Calculated properties

At the r²SCAN level, tetragonal Hf3Fe2Ir (P4/mmm, #123) shows a mean atoms-in-molecules (AIM) basin volume for Hf of 13.5 Å3, a mean atoms-in-molecules (AIM) basin volume for Fe of 17.1 Å3 and a mean atoms-in-molecules (AIM) basin volume for Ir of 22.4 Å3. At the r²SCAN level, hexagonal Gd2Ni12P7 (P-6, #174) shows a mean atoms-in-molecules (AIM) basin volume for Gd of 15.1 Å3, a mean atoms-in-molecules (AIM) basin volume for Ni of 10.6 Å3 and a mean atoms-in-molecules (AIM) basin volume for P of 14.4 Å3. According to r²SCAN+rVV10, monoclinic Rb3MnNp2Te6 (C2/m, #12) has a mean atoms-in-molecules (AIM) basin volume for Rb of 29.9 Å3, a mean atoms-in-molecules (AIM) basin volume for Mn of 15.1 Å3, a mean atoms-in-molecules (AIM) basin volume for Np of 23.5 Å3 and a mean atoms-in-molecules (AIM) basin volume for Te of 47.9 Å3. At the r²SCAN level, CoIrTe6 (R-3) shows a mean atoms-in-molecules (AIM) basin volume for Co of 12.5 Å3, a mean atoms-in-molecules (AIM) basin volume for Ir of 20.3 Å3 and a mean atoms-in-molecules (AIM) basin volume for Te of 26.9 Å3.